Computed values

Fe7O4(PO4)4 (P-1), gap: HSE06, wavelength: 589, thickness: 200 by r2SCAN+U with independent particles and HSE06's gap -> absorption coefficient at 589 nm 1.67 per μm, theoretical maximum solar cell efficiency for a film 200 nm thick 18.4 %, high-frequency dielectric constant ε_∞ in the independent-particle approximation 4.20